When Nb2CTeS (P3m1) is calculated with PBEsol with spin–orbit coupling, the ħω_max is 77 meV.

When manganese aluminum (MnAl) (I41/amd) is calculated with DFT-r2SCAN (remark: elastically unstable), the elastic modulus c11 is 134 GPa, the elastic modulus c12 is 147 GPa, the elastic modulus c13 is 52.5 GPa, the elastic modulus c33 is 232 GPa, the elastic modulus c44 is 103 GPa and the elastic modulus c66 is 150 GPa.

We ran r2SCAN+rVV10 on C2H4N8O2Zn (C2/c) and found that its formation energy relative to the convex hull is 230 meV atom⁻¹, its cohesive energy per atom is 4.40 eV/atom and its mass per unit volume is 2.39 g cm⁻³.

When electrons as charge carriers in Ba2SnTe3 (C2/c) is calculated with HSE06 with spin–orbit coupling, the Seebeck coefficient at 300 K and a carrier concentration of 1e+18 cm⁻³ is -524 uV/K, the Seebeck coefficient at 300 K and a carrier concentration of 1e+19 cm⁻³ is -328 uV/K, the Seebeck coefficient at 300 K and a carrier concentration of 1e+20 cm⁻³ is -147 uV/K and the Seebeck coefficient at 300 K and a carrier concentration of 1e+21 cm⁻³ is -45 uV/K.

We ran r2SCAN with HSE06 band edges on Li replacing Sr in Sr6Al7O16F (I-42d) (8d site (0.64, 0.25, 0.12), growth conditions most favorable to the defect) (remark: further charges may be stable) and found that its E_form (EF at midgap) is 1.40 eV.

When P4S3I2 (I-42d) is calculated with r2SCAN+rVV10, the formation energy relative to the convex hull is 0.0 meV atom⁻¹, the cohesive energy per atom is 3.08 eV/atom, the mass per unit volume is 3.06 g cm⁻³ and the SOC-corrected formation energy is -0.149 eV/atom.

We ran r2SCAN+rVV10 on I41/a CaMoO4(112) on P63mc CdSe(10-10), fit 2 and found that its interfacial work of separation is 0.607 J m-2, its shortest nearest-neighbor distance across the interface is 2.31 Å and its interface dipole (ID) is -0.141 eV.

We ran DFT-r2SCAN on interstitial N in HoNi2Al5 (Immm) (remark: 4f moments left out) and found that its N binding energy (one added atom) is 0.83 eV, its effective volume of one added nitrogen atom is 4.6 Å^3 and its change in total magnetic moment of the cell on adding one N atom is 0.00 μB.

When kappa-Zr9Mo4O3 (temperature: 600 K) is calculated with DFT-r2SCAN, the cutoff frequency for 50% of the phonon heat transport in 100 nm grains is 80 cm-1 and the cutoff frequency for 90% of the phonon heat transport in 100 nm grains is 149 cm-1.

When Cl replacing O in neodymium iodate (Nd(IO3)3) (P21/c) (site multiplicity 4, Wyckoff letter e, coordinates 0.33 0.59 0.88) is calculated with r2SCAN with HSE06 band edges (remark: further charges may be stable), the zero-phonon line (ZPL) for hole capture at q = -1 is 2.46 eV, the relaxation energy for hole capture in charge state -1 is 1.12 eV, the emission peak energy for radiative hole capture in charge state -1 is 1.33 eV and the emission FWHM at 300 K for hole capture in charge state -1 is 0.63 eV.

We ran DFT-r2SCAN on La3Ga5TaO14 (P321) and found that its ΔHf is -2.74 eV/atom.

We ran DFT-r2SCAN on VPt6Au (P4/mmm) and found that its nearest-neighbour Pt–Pt distance is 2.71 Å, its minimum vanadium–platinum bond distance d_min is 2.71 Å and its minimum platinum–gold bond distance d_min is 2.77 Å.

When RhPt2Cu (P4/mmm) is calculated with DFT-r2SCAN, the mean Rh spin moment together with the spin it induces in its surroundings is 1.1 μB and the mean Pt spin moment together with the spin it induces in its surroundings is 0.34 μB.

We ran DFT-r2SCAN on Ta2BeB (P21/m) and found that its volume per atom is 12.0 Å^3/atom.

We ran DFT-r2SCAN on YMnB4 (Pbam) and found that its Y 4d electron count per atom (filled states) is 2.1, its mean energy of the filled yttrium 4d states measured from the Fermi level is -4.11 eV, its Mn 3d electron count per atom (filled states) is 5.6, its mean energy of the filled manganese 3d states measured from the Fermi level is -2.72 eV, its B 2p electron count per atom (filled states) is 2.5 and its mean energy of the filled boron 2p states measured from the Fermi level is -4.53 eV.

We ran DFT-r2SCAN on BeSiAsP (Cc) (temperature: 300 K) and found that its median mean free path (MFP) of heat-conducting phonons is 560 nm, its median heat-carrier speed is 3.8 km/s and its τ_median of heat-conducting phonons is 130 ps.

When HfZr2Ni3PdAs4 (Pm) is calculated with r2SCAN with spin–orbit coupling (remark: The undoped crystal's own electrons and holes change the coefficient by 10 μV/K or more up to 10²¹ per cm³ at 300 K, up to 10²¹ at 600 K and up to 10²¹ at 900 K, and the second set's often at heavier doping and lower temperature too. Those values, of which some even have their sign reversed, hang on the overlap, and on giving electrons and holes the same relaxation time. r2SCAN can close a real gap. HSE06 gives these bands no gap), the intrinsic conductivity per unit relaxation time (σ/τ) at T = 300 K is 22 ×10¹⁸ per Ω m s, the intrinsic conductivity per unit relaxation time (σ/τ) at T = 600 K is 24 ×10¹⁸ per Ω m s and the intrinsic conductivity per unit relaxation time (σ/τ) at T = 900 K is 27 ×10¹⁸ per Ω m s.

We ran r2SCAN+rVV10 on Ba5VN5 (C2/m) and found that its principal EFG component Vzz at the V site is 0.95 ×10²¹ V/m², its quadrupole asymmetry parameter for vanadium is 0.21, its V quadrupolar coupling constant CQ (absolute value) is 1.19 MHz and its maximum vanadium nuclear quadrupole resonance (NQR) frequency is 0.255 MHz.

When La2Pt4Ge3P (Pm) is calculated with DFT-r2SCAN, the absorptive part of the interband relative permittivity at 0.5 eV is 59, the absorptive part of the interband relative permittivity at 0.75 eV is 39, the absorptive part of the interband relative permittivity at 1 eV is 22, the absorptive part of the interband relative permittivity at 1.25 eV is 20, the absorptive part of the interband relative permittivity at 1.5 eV is 18 and the absorptive part of the interband relative permittivity at 2 eV is 11.

We ran DFT-PBEsol on ZrPtCoZn (I-4m2) and found that its bulk modulus is 177 GPa.

We ran an optimally tuned hybrid (PBE-based) on PbLaMgTaO6 (R3) and found that its tuned short-range Fock exchange fraction α is 21.9 % and its quadratic spread of the Wannier function used to tune the functional is 2.17 Å².

We ran PBEsol+DMFT on Mn2Cu2N (P4/mmm) and found that its maximum PM-phase persistent d-shell moment is 3.687 μB and its maximum instantaneous local moment of a d shell is 3.770 μB.

When a neutral vacancy on the S sublattice (site 2 of 5) in Cd4Zn2S5Te (P3m1) (supercell size: 36 atoms, reference: pure elements) is calculated with DFT-r2SCAN, the defect formation energy is 3.11 eV.

When MgZnSnO4 (Imma) is calculated with G0W0 from r2SCAN, the calculated Eg^dir (G0W0, no excitonic effects) is 4.73 eV.

We ran DFT-r2SCAN on PdAu6In (P-6m2) and found that its Fermi-level density of states g(EF) in the presence of SOC is 0.32 per eV per atom.

When diindium pentatelluride (In2Te5) (I4/m) is calculated with DFT (LDA), the lowest optical-branch frequency at the BZ center (negative for an imaginary mode) is 38.81 cm-1.

When Nb2RuRhGeAs (R3m) (temperature: 300, grain: 20) is calculated with Boltzmann equation in PET-MAD, on a structure that the potential relaxed and DFT didn't, the mean LTC in 20 nm grains at 300 K from Boltzmann transport calculations using a machine-learned force field is 7.53 W/m·K.

When S replacing O adjacent to a Ga self-interstitial in β-gallium oxide (C2/m) is calculated with DFT-r2SCAN (remark: S_O–Ga_i(+5) may not be converged), the binding energy Eb (S_O^{2+} + Ga_i^{3+} -> (S_O-Ga_i)^{5+}, energy released on pairing) is -0.93 eV.

When TiFe5Si4 (R-3m) is calculated with DFT-r2SCAN, the elastic shear modulus is 164 GPa and the modulus of elasticity is 409 GPa.

When Y2Rh2Au (P4/mbm) is calculated with DFT-r2SCAN, the color coordinate L* is 80, the a* is 1, the yellowness (b*) is 2 and the CIE 1976 a,b chroma is 2.

When Hf6NO (P-3) ((0001) plane strained biaxially by +2%) is calculated with DFT-r2SCAN, the density of electronic states g(E) within roughly 0.4 eV on either side of the Fermi level is 0.512 states/eV per atom and the average of the two in-plane principal stresses (tension taken as positive) is 5.738 GPa.

When FeB-type MnB (Pnma) is calculated with DFT-PBEsol, the ΔHf is -0.51 eV/atom. As measured, MnB (Pnma) has a formation enthalpy of -75.3 kJ/mol (298 K).